First-principles data

Q: What does HSE06 give for Mg2PdPtH8 (C2/m, #12)?
A: The cell volume V is 224.9 Å³ and the number of formula units Z is 2.

Task: estimate the r²SCAN+rVV10 result for CaCTeO5 (Pbca, #61).
Answer: unit cell volume (Z = 8) 802.6 Å³

Task: estimate the BEEF-vdW result for Bi2Te2O7 (C2/m, #12).
Answer: cell volume (22 atoms) 399.3 Å³ and volume per atom 18.15 Å³

Q: What does PET-OMAD-S (machine-learned potential) give for Y2InP3 (P-6m2)?
A: The unit-cell volume is 132.0 Å³ and the number of formula units Z is 1.

Task: estimate the r²SCAN result for LaAu3Zn5 (P63/m, #176).
Answer: unit cell volume 985.5 Å³, number of atoms in the cell 54 and volume per atom 18.25 Å³

Q: What does rVV10 give for HfMo2Se4Te2 (Cm, #8)?
A: The conventional cell volume is 438.4 Å³ and the number of formula units Z is 2.

Q: What does r²SCAN give for EuAl2AmO6 (Imm2)?
A: The conventional cell volume (Z = 2) is 209.0 Å³.

Q: What does PBE give for Ba2Sn2Se3Te3 (Cm)?
A: The unit cell volume (20 atoms) is 722.5 Å³.

Q: What does HSE06 give for MgHgTe2 (P3m1)?
A: The unit cell volume is 138.3 Å³ and the number of formula units Z is 1.

Task: estimate the r²SCAN+rVV10 result for Ga2Si3Se2 (P-3m1).
Answer: cell volume V (14 atoms) 317.8 Å³

Q: What does PET-OMAD-S (machine-learned potential) give for RbTlPb2Cl6 (R3, #146)?
A: The unit cell volume (hexagonal axes) is 1001 Å³ and the number of formula units Z is 3.

Task: estimate the HSE06 result for ScCu2Ga3 (P6/mmm, #191).
Answer: volume of the conventional unit cell (Z = 1) 93.84 Å³ and volume per atom 15.64 Å³

Q: What does PBE give for CsNaLa3F11 (P1, #1)?
A: The unit-cell volume is 290.9 Å³ and the number of atoms in the cell is 16.

Task: estimate the SevenNet-0 (machine-learned potential) result for SrPbF4 (R-3m, #166).
Answer: conventional cell volume (hexagonal axes) 312.0 Å³ and number of atoms in the cell 18

Task: estimate the HSE06 result for Ag2MgGeSe4 (I-4).
Answer: conventional cell volume (16 atoms) 417.0 Å³

Task: estimate the r²SCAN+U result for Ni3(P2O7)2 (P1, #1).
Answer: volume of the conventional unit cell 480.9 Å³ and number of atoms in the cell 42

Task: estimate the r²SCAN result for AgNi2Cl7 (P2/c, #13).
Answer: volume of the conventional unit cell (Z = 2) 518.2 Å³

Q: What does r²SCAN give for Ti2VIr2B2 (Cmmm, #65)?
A: The unit cell volume (Z = 2) is 166.2 Å³ and the volume per atom is 11.87 Å³.

Q: What does r²SCAN give for ZrNb2 (P-3m1, #164)?
A: The volume of the conventional unit cell (Z = 1) is 58.62 Å³ and the volume per atom is 19.54 Å³.

Task: estimate the r²SCAN result for SrMg5Te6 (C2/m, #12).
Answer: cell volume 676.5 Å³ and number of formula units Z 2

Q: What does HSE06 give for Cu2CdGeSe2S2 (C2)?
A: The unit cell volume is 346.9 Å³ and the number of atoms in the cell is 16.

Task: estimate the HSE06 result for Cd4ZnO5 (R3m).
Answer: cell volume V (hexagonal axes, 30 atoms) 462.3 Å³ and volume per atom 15.41 Å³

Q: What does SevenNet-0 (machine-learned potential) give for Mo2CSi (P-6m2, #187)?
A: The unit cell volume (Z = 1) is 51.79 Å³.

Task: estimate the LDA result for NiPtSi4 (P4/mmm, #123).
Answer: unit-cell volume 85.82 Å³ and number of formula units Z 1

Task: estimate the PBEsol result for SrSnAs (P21/m, #11).
Answer: unit cell volume 169.1 Å³ and number of formula units Z 2

Task: estimate the PET-OMAD-S (machine-learned potential) result for SiGe (I212121, #24).
Answer: volume of the unit cell 339.8 Å³ and number of formula units Z 8

Task: estimate the r²SCAN result for Na2SrBe2F8 (R-3m, #166).
Answer: unit-cell volume (hexagonal axes, 39 atoms) 442.1 Å³

Task: estimate the r²SCAN result for Cu2CdGe3S8 (P2).
Answer: unit cell volume 296.8 Å³, number of atoms in the cell 14 and volume per atom 21.20 Å³

Q: What does LDA give for rock-salt chromium nitride (remark: not the ground state; doubtful)?
A: The volume of the conventional unit cell is 64.27 Å³, the number of formula units Z is 4 and the volume per atom is 8.034 Å³.

Q: What does LDA give for CdCl2-type nickel chloride?
A: The unit cell volume (hexagonal axes, 9 atoms) is 162.3 Å³ and the volume per atom is 18.03 Å³.

Task: estimate the r²SCAN result for Sr2Al3GaSe8 (Pm, #6).
Answer: conventional cell volume 380.2 Å³ and number of formula units Z 1

Q: What does r²SCAN give for Sr2AgInAsPH2 (Pmna)?
A: The conventional cell volume (32 atoms) is 643.2 Å³.